DFT results

HgCuAgGeS₄ (space group #82), S-site N (N_S), under the most favorable growth conditions for the defect | r²SCAN with HSE06 band edges | formation energy for E_F in the middle of the band gap: 3.14 eV
SnSbP (space group #8) | r²SCAN+rVV10 | real part of the relative permittivity at 633 nm: 0.75 | imaginary part of the dielectric function at 633 nm: 31
Ima2 Ba2In2O5(100) on P-3m1 Ba3MgNb2O9(10-12) | r²SCAN+rVV10 with HSE06 band edges | valence band lineup (film measured from the substrate): 2.05 eV | conduction band lineup (film measured from the substrate): -0.03 eV
CrSiF₆ (space group #2) | r²SCAN+U | bandgap pressure coefficient α_P: -10.6 meV/GPa | theoretical band-gap deformation potential dE_g/d ln V: 0.28 eV | theoretical slope of the minimum direct gap vs. ln(V/V_0): 0.08 eV | logarithmic derivative of the magnetic moment with respect to volume: 0.00 | bulk modulus: 26.3 GPa
NbAs (space group #109) | HSE06 + spin-orbit coupling | a-axis electrical conductivity per relaxation time σ/τ of the undoped material at 300 K: 21 ×10¹⁸ per Ω m s | a-axis electrical conductivity per relaxation time σ/τ of the undoped material at 600 K: 40 ×10¹⁸ per Ω m s | a-axis electrical conductivity per relaxation time σ/τ of the undoped material at 900 K: 60 ×10¹⁸ per Ω m s | relaxation-time-normalized electrical conductivity of the undoped crystal parallel to the c axis at 300 K: 5.5 ×10¹⁸ per Ω m s | relaxation-time-normalized electrical conductivity of the undoped crystal parallel to the c axis at 600 K: 12 ×10¹⁸ per Ω m s | relaxation-time-normalized electrical conductivity of the undoped crystal parallel to the c axis at 900 K: 18 ×10¹⁸ per Ω m s
monoclinic NbTe₂ (201̄) on cubic AgBr (110), fit 2 | r²SCAN+rVV10 (remark: this method failed a lab check: work of separation) | ideal work of separation (W_sep): 0.393 J m⁻²
monolayer WSe₂/TiN (110) | r²SCAN+rVV10 | ideal work of separation (unrelaxed): 1.06 J m⁻² | interfacial separation d_int: 2.54 Å | contact work function: 3.08 eV | vacuum level shift on adding the 2D layer: 0.841 eV
orthorhombic NdRhO₃ (011) on a zircon-type ZrSiO₄ (110) substrate | r²SCAN+rVV10 with HSE06 band edges (remark: 4f levels left out) | valence band lineup (film measured from the substrate): 2.55 eV | conduction band lineup (film measured from the substrate): -1.68 eV
ScNaP₂S₆ (space group #43) | r²SCAN shifted to the HSE06 gap | n(0): 2.14 | electronic dielectric constant: 4.60 | RI at 589 nm: 2.24 | optical birefringence (λ → ∞): 0.159 | birefringence Δn at 589 nm: 0.186 | Abbe number V_d: 16
Sr3TiO5 (space group I4/mcm) | an independent-particle absorption spectrum (r²SCAN, shifted to HSE06's gap) | static birefringence Δn (IPA): 0.037 | difference in optical absorption threshold between polarizations: 0.13 eV | n(0) (IPA): 1.89 | independent-particle electronic dielectric constant: 3.58 | optical absorption coefficient α at 589 nm: 0.00 per μm | birefringence at 589 nm (if below the direct band gap): 0.041
vertical ZrS₂/HfSeS heterostructure of monolayers | r²SCAN+rVV10 with HSE06 band edges | conduction band lineup (top layer measured from the bottom layer): -0.276 eV
CuC5NH5Cl3 (space group P-1) | r²SCAN+rVV10 | VB1–VB2 splitting in the spin channel of the VBM: 0.14 eV
GaMg₂PN₄ (space group #82) | QSGW with the vertex | bandgap E_g (QSGW + vertex): 5.80 eV | E_g^dir (QSGW + vertex): 6.54 eV
NdN (space group #225) | optB88-vdW | E_form: -1.59 eV/atom [expt.: formation enthalpy -73 kcal/mol, or -1.58 eV/atom (NaCl type)]
ZnInSiOx glass (Zn:In:Si = 52:33:15) | r²SCAN with HSE06's shift (remark: a learned potential made the glass) | refractive index at a wavelength of 633 nm: 1.972
C₁₀H₁₂N₄O₅S (space group #1) | r²SCAN+rVV10 shifted to the HSE06 gap | absorption threshold for vertical transitions at α = 1 μm⁻¹: 4.27 eV | theoretical absorption onset relative to the band gap: 0.10 eV | absorption threshold for vertical transitions at α = 10 μm⁻¹: 4.27 eV | absorption coefficient at 589 nm from direct transitions: 0.00 per μm | ideal PCE at 0.5 μm absorber thickness (direct transitions only): 0.0 %